[DFT-PBEsol] L12 FePd3 (Pm-3m), at 2.5 GPa: lowest zone-centre optic mode frequency (negative when imaginary) = 139.9 cm^-1
[DFT-PBEsol] barium calcium sulfide (BaCa2S3) (Immm, No. 71): lowest zone-centre optic mode frequency (negative when imaginary) = -64.18 cm^-1
[DFT-PBEsol] Cs2KOBr (P4/mmm): lowest zone-centre optic mode frequency (negative when imaginary) = -25.16 cm^-1
[DFT-r2SCAN] chalcopyrite AgTlSe2 (I-42d, No. 122): lowest zone-centre optic mode frequency (negative when imaginary) = 23.93 cm^-1
[PET-OMat-S (machine-learned potential)] Nb5Ru intermetallic (P4/mmm, No. 123), +1.6% uniaxial deformation along [100]: lowest zone-centre optic mode frequency (negative when imaginary) = 71.72 cm^-1
[DFT-r2SCAN] VNi6Bi intermetallic (P4/mmm, No. 123), ε_biax = -2% in the (001) plane: lowest zone-centre optic mode frequency (negative when imaginary) = -32.34 cm^-1
[DFT-PBEsol] KBaSF (P4/nmm): lowest zone-centre optic mode frequency (negative when imaginary) = 44.99 cm^-1, relative permittivity εr (electronic contribution, averaged over directions) = 3.742, orientationally averaged refractive index in the long-wavelength limit = 1.934, extraordinary minus ordinary refractive index = -0.072
[DFT-r2SCAN] rubidium ytterbium chloride (Rb2YbCl4) (I4/mmm, No. 139): lowest zone-centre optic mode frequency (negative when imaginary) = 21.80 cm^-1
[DFT-PBEsol] Ca3Zn2Ga intermetallic (P4/mmm, No. 123), (100) biaxial strain, ε∥ = +1%, ε⊥ = 0: lowest zone-centre optic mode frequency (negative when imaginary) = 82.72 cm^-1
[DFT-PBEsol] lanthanum nickel phosphide (LaNiP) (I41md, No. 109): lowest zone-centre optic mode frequency (negative when imaginary) = 95.60 cm^-1
[MACE-MPA-0 (machine-learned potential)] tantalum cobalt germanide (TaCoGe) (P4/nmm, No. 129), at the lattice parameters of ZrCoGe: lowest zone-centre optic mode frequency (negative when imaginary) = 77.54 cm^-1
[DFT-r2SCAN] PbGeSi2O8 (Immm, No. 71): lowest zone-centre optic mode frequency (negative when imaginary) = 87.04 cm^-1
[Tersoff (force field)] ordered Si0.5Ge0.5 (P3m1, No. 156), ε_biax = +4.5% in the (0001) plane: lowest zone-centre optic mode frequency (negative when imaginary) = 65.79 cm^-1
[PET-OMat-S (machine-learned potential)] indium gallium aluminum antimonide (InGaAlSb3) (P3m1, No. 156): lowest zone-centre optic mode frequency (negative when imaginary) = 31.78 cm^-1, lattice thermal conductivity at room temperature, averaged over x, y and z = 10.26 W/(m·K), basal-plane (⊥ c) lattice thermal conductivity at room temperature = 10.88 W/(m·K), lattice thermal conductivity parallel to c (300 K) = 9.015 W/(m·K), Tr(κL)/3 at room temperature with zero isotopic mass variance = 10.34 W/(m·K)
[DFT-r2SCAN] titanium vanadium molybdenum oxide (TiVMo2O6) (R3, No. 146), ε_biax = +1.2% in the (0001) plane (remark: doubtful): lowest zone-centre optic mode frequency (negative when imaginary) = 103.2 cm^-1
[DFT-PBEsol] indium titanium oxide (In2Ti2O7) (C2/m, No. 12), ε_biax = -3% in the (001) plane: lowest zone-centre optic mode frequency (negative when imaginary) = 82.65 cm^-1
[DFT-PBEsol] BaCu2GeS3Se (P1, No. 1), (100) biaxial strain, ε∥ = +2%, ε⊥ = 0: lowest zone-centre optic mode frequency (negative when imaginary) = 31.97 cm^-1
[MACE-MPA-0 (machine-learned potential)] iridium boride (IrB) (P63/mmc, No. 194): lowest zone-centre optic mode frequency (negative when imaginary) = 126.9 cm^-1
[DFT-PBEsol] Sr2GeO4 (P21/c): lowest zone-centre optic mode frequency (negative when imaginary) = 64.43 cm^-1, relative permittivity εr (electronic contribution, averaged over directions) = 3.505, orientationally averaged refractive index in the long-wavelength limit = 1.872
[MACE-MPA-0 (machine-learned potential)] Y4OTe5 (C2/m, No. 12): lowest zone-centre optic mode frequency (negative when imaginary) = -82.34 cm^-1
[PET-OMat-S (machine-learned potential)] indium gallium aluminum antimonide (In4GaAl3Sb8) (P-4m2, No. 115): lowest zone-centre optic mode frequency (negative when imaginary) = 27.91 cm^-1, lattice thermal conductivity at room temperature, averaged over x, y and z = 10.20 W/(m·K), basal-plane (⊥ c) lattice thermal conductivity at room temperature = 11.34 W/(m·K), lattice thermal conductivity parallel to c (300 K) = 7.927 W/(m·K), Tr(κL)/3 at room temperature with zero isotopic mass variance = 10.27 W/(m·K)
[DFT-HSE06] Cu3Au-type MnNi3, +2% uniaxial deformation along [110]: lowest zone-centre optic mode frequency (negative when imaginary) = 194.1 cm^-1
[DFT-PBEsol] lanthanum gold silicide (La3Au2Si4) (C2/m, No. 12): lowest zone-centre optic mode frequency (negative when imaginary) = 59.29 cm^-1
[DFT (LDA)] VAu intermetallic (P4/nmm, No. 129) (remark: doubtful): lowest zone-centre optic mode frequency (negative when imaginary) = 88.86 cm^-1
[DFT-PBEsol] ZrTaRh2 intermetallic (P4/mmm, No. 123): lowest zone-centre optic mode frequency (negative when imaginary) = 99.85 cm^-1
[DFT-PBEsol] AlB2P2As (Imm2), at 5 GPa: lowest zone-centre optic mode frequency (negative when imaginary) = 97.11 cm^-1
[PET-OMat-S (machine-learned potential)] PtCoPb2O6 (R-3): lowest zone-centre optic mode frequency (negative when imaginary) = -43.16 cm^-1
[DFT-r2SCAN] potassium strontium mercury arsenide (KSrHgAs) (F-43m, No. 216): lowest zone-centre optic mode frequency (negative when imaginary) = 57.88 cm^-1, lattice thermal conductivity at room temperature, averaged over x, y and z = 0.615 W/(m·K), Tr(κL)/3 at room temperature with zero isotopic mass variance = 0.616 W/(m·K)
[HISS+SOC] tantalum niobium silicide (TaNbSi) (Fmmm, No. 69): lowest zone-centre optic mode frequency (negative when imaginary) = 127.4 cm^-1
[DFT-PBEsol] NbMoRu (P4/nmm): lowest zone-centre optic mode frequency (negative when imaginary) = 78.05 cm^-1
[PET-MAD-S 1.6 (machine-learned potential)] PbZn4SeTe4 (I4/mmm, No. 139): lowest zone-centre optic mode frequency (negative when imaginary) = -67.53 cm^-1
[PBEsol+U] strontium molybdenum oxide (SrMoO4) (R-3m, No. 166), at the lattice parameters of SrUO4: lowest zone-centre optic mode frequency (negative when imaginary) = -376.4 cm^-1